First-principles data

ordered AlAs₀.₅Sb₀.₅ (space group P4̄m2), biaxially strained by -2% in the (001) plane by PBEsol+SOC => lowest Γ-point phonon frequency excluding acoustic modes (imaginary reported as negative) 70.07 1/cm
δ′-NbN (space group P6₃/mmc), under biaxial strain of +2% in the (0001) plane, other dimensions fixed by PET-MAD-S 1.6 (machine-learned potential) => lowest Γ-point phonon frequency excluding acoustic modes (imaginary reported as negative) 158.5 1/cm
NiRuAl (space group P3m1), on the lattice of NiCuAl by MACE-MPA-0 (machine-learned potential) => lowest Γ-point phonon frequency excluding acoustic modes (imaginary reported as negative) 128.2 1/cm
Al₂ScN₃ (space group I4̄m2) by SevenNet-0 (machine-learned potential) => lowest Γ-point phonon frequency excluding acoustic modes (imaginary reported as negative) 208.0 1/cm